Simulation summary

At the r2SCAN+rVV10 level, TlNbSe3 in Cmc21 shows a unit-cell volume of 510.4 Å³ and a number of atoms in the cell of 20.